Computed values

Q: What does r²SCAN give for scandium zirconium rhodium telluride (Sc3Zr3RhTe2) [P-62m]?
A: The shear modulus is 51.0 GPa, the Young's modulus is 130 GPa, the Poisson ratio is 0.27, the density is 6.43 g/cm³, the hydrostatic bulk modulus is 95.4 GPa and the universal anisotropy index is 0.19.

Task: estimate the PBEsol+D3 result for a neutral As vacancy (site 2 of 4) in InGa6As7 [I-4m2] (28-atom cell).
Answer: calculated gap between filled and empty levels 0.000 eV

Q: What does r²SCAN give for LiI [P63mc] (remark: signs depend on the cell's orientation)?
A: The second-harmonic coefficient (d33) is -0.14 pm/V and the second-harmonic coefficient (d31) is -0.11 pm/V.

Q: What does r2SCAN+rVV10 give for Ba4As2Se [Fd-3m]?
A: The shear modulus is 4.3 GPa, the Young's modulus is 12.3 GPa, the Poisson ratio is 0.43, the density is 4.08 g/cm³, the hydrostatic bulk modulus is 27.7 GPa and the universal anisotropy index is 5.0.

Q: What does r²SCAN give for yttrium nitride (Y4N3) [R-3m]?
A: The formation energy is -1.7 eV per atom.

Task: estimate the r²SCAN result for intermetallic Y3Mg2Ag [P4/mmm] (remark: metallic, and in good metals electrons carry most of the heat).
Answer: electronic thermal conductivity by Wiedemann Franz at 300 K 15 W/(m K), bulk over shear modulus 1.94, longitudinal sound speed 4.37 km/s, transverse sound speed 2.42 km/s, mean sound speed 2.69 km/s, Debye temperature 269 K and minimum lattice thermal conductivity 0.58 W/(m K)

Q: What does r2SCAN+SOC give for Ge4Se3S [Pmn21] (remark: The undoped crystal's own electrons and holes change the coefficient by 10 μV/K or more up to 10¹⁸ per cm³ at 900 K, and the second set's often at heavier doping and lower temperature too. Those values hang on the gap, and on giving electrons and holes the same relaxation time. r2SCAN usually makes a gap too narrow. HSE06 gives these bands a gap of 1.11 eV)?
A: The undoped Seebeck coefficient (a, 600 K) is 325 μV/K, the undoped Seebeck coefficient (a, 900 K) is 227 μV/K, the undoped Seebeck coefficient (b, 600 K) is 204 μV/K, the undoped Seebeck coefficient (b, 900 K) is 22 μV/K, the undoped Seebeck coefficient (c, 600 K) is -658 μV/K and the undoped Seebeck coefficient (c, 900 K) is -397 μV/K.

Task: estimate the r²SCAN result for Ni2RuRh [I-4m2].
Answer: plasma frequency 5.65 eV, rms Fermi velocity 3.92 ×10⁵ m/s, resistivity times mean free path 6.44 ×10⁻¹⁶ Ω m², lowest plasma frequency 3.34 eV, highest plasma frequency 6.51 eV and resistivity times mean free path along best axis 5.05 ×10⁻¹⁶ Ω m²

Q: What does r²SCAN give for strontium gold germanide (Sr3Au3Ge2) [Cmcm]?
A: The interband ε2 (0.5 eV) is 36, the interband ε2 (0.75 eV) is 43, the interband ε2 (1 eV) is 26, the interband ε2 (1.25 eV) is 19, the interband ε2 (1.5 eV) is 20 and the interband ε2 (2 eV) is 16.

Q: What does r²SCAN give for intermetallic FeRu6Zn [P4/mmm]?
A: The volume is 13 Å³ per atom.

Task: estimate the r2SCAN+U result for Cs2NpBr5Cl [I4mm].
Answer: energy above hull 2 meV/atom and density 4.52 g/cm³

Q: What does r²SCAN give for Hf4Ta4Se3S [I4mm]?
A: The density of states within about 0.4 eV of the Fermi level is 0.484 states/eV per atom.

Q: What does PBEsol+DMFT give for intermetallic Ti2Al [Immm]?
A: The largest lasting moment of a d shell in the paramagnet is 0.152 μB, the largest instantaneous moment of a d shell is 1.663 μB and the mass enhancement of the quasiparticles is 1.187.

Q: What does r2SCAN+U shifted to the HSE06 gap give for V(SO4)F [P-1]?
A: The onset of direct absorption at 1 per μm is 3.31 eV, the calculated onset above band gap is 0.33 eV, the onset of direct absorption at 10 per μm is 3.60 eV, the direct absorption at 589 nm is 0.00 per μm and the efficiency of an ideal solar cell 0.5 μm thick by direct absorption is 2.2 %.

Task: estimate the PBEsol+DMFT result for NbWCN [Pm].
Answer: largest lasting moment of a d shell in the paramagnet 0.027 μB, largest instantaneous moment of a d shell 1.631 μB and mass enhancement of the quasiparticles 1.036

Q: What does GGA-PBEsol give for TaWIr6 [P-6m2]?
A: The density of states within about 0.2 eV of the Fermi level is 0.451 states/eV per atom.